Simulation summary

| crystal | space group | theory | absorption of a small sphere in water (400 to 700 nm) [μm²/μm³] | absorption of a small sphere in water (700 to 1350 nm) [μm²/μm³] |
|---|---|---|---|---|
| Sc5RhIr4 | P4/mmm, #123 | r²SCAN | 24 | 3.8 |
| TaV2Sb | P42/mmc, #131 | r²SCAN | 11 | 3.5 |
| La2Cu3ZnGe4 | P-4m2, #115 | r²SCAN | 13 | 6.8 |
| Fe6CoPd | R-3m | r²SCAN | 16 | 4.6 |
| LaCu3Ti4O12 | Im-3, #204 | r2SCAN+U | 2.5 | 1.5 |
| Pd8In2Te | P4/mmm, #123 | r²SCAN | 18 | 2.9 |
| LaRhSn | Pnma | r²SCAN | 14 | 5.6 |
| Ta3VMo8 | Immm | r²SCAN | 10 | 4.0 |
| Ca2MgPt4Ga3 | P-4m2, #115 | r²SCAN | 26 | 4.5 |
| Ni2ZnGe | P4/mmm | r²SCAN | 24 | 7.0 |
| Y5Bi4As | I4/mmm | r2SCAN+rVV10 | 12 | 4.2 |
| Cs4Au7Sn2 | R-3m, #166 | r²SCAN | 17 | 6.7 |